At the DFT (r2SCAN) level, Cs6Tl2Pb3Sn4 (P1) shows a unit-cell volume (Z = 1) of 769.7 Å³. According to PET-OMat-S (machine-learned potential), In4PAs3 (Pmm2) has a unit cell volume of 230.6 Å³ and a number of atoms in the cell of 8. According to DFT (r2SCAN), Pt$_{8}$CuAg (P4/m) has a unit cell volume of 151.1 Å³ and a number of formula units Z of 1. At the DFT (PBE) level, RbPt$_{3}$B$_{2}$ (P6/mmm) shows a cell volume of 92.10 Å³, a number of formula units Z of 1 and a volume per atom of 15.35 Å³. According to DFT (PBEsol), PbSrHf$_{2}$O$_{6}$ (Fm$\bar{3}$m) has a unit cell volume (40 atoms) of 556.4 Å³ and a volume per atom of 13.91 Å³. At the DFT (PBE) level, Hf4TiCN4 (R3m) shows a cell volume (hexagonal axes) of 343.4 Å³, a number of formula units Z of 3 and a volume per atom of 11.45 Å³. According to DFT (r2SCAN), NbPtSi (Pnma) has a volume of the conventional unit cell (Z = 4) of 182.3 Å³. According to SevenNet-0 (machine-learned potential), MgBeZn2Te4 (P3m1) has a unit cell volume (8 atoms) of 231.8 Å³ and a volume per atom of 28.97 Å³. According to r²SCAN+D3(BJ), In5P4As (Imm2) has a unit cell volume (20 atoms) of 518.5 Å³. According to r²SCAN+rVV10, Zr$_{3}$AsTe$_{3}$ (P6$_{3}$/m) has a unit cell volume of 402.5 Å³ and a number of formula units Z of 2. At the DFT (r2SCAN) level, CaAu$_{4}$ZnIn$_{2}$ (R$\bar{3}$m) shows a conventional cell volume (hexagonal axes, 24 atoms) of 491.5 Å³. At the rev-vdW-DF2 level, ordered Si$_{0.3}$Ge$_{0.7}$ (R3m) shows a volume of the conventional unit cell (hexagonal axes) of 686.2 Å³, a number of atoms in the cell of 30 and a volume per atom of 22.87 Å³. According to DFT (LDA), CuO (Fm-3m) has a volume of the unit cell (8 atoms) of 71.37 Å³ and a volume per atom of 8.921 Å³. At the DFT (PBEsol) level, Mn$_{4}$Co$_{8}$Al$_{2}$SnSi (C2/m) shows a cell volume V of 366.8 Å³ and a number of atoms in the cell of 32. According to DFT (PBEsol), CoNi$_{3}$Pt$_{4}$ (I4/mmm) has a cell volume V (Z = 2) of 205.9 Å³. According to MACE-MPA-0 (machine-learned potential), MnPtAs (P4$_{2}$/mmc) has a cell volume of 110.3 Å³ and a number of atoms in the cell of 6.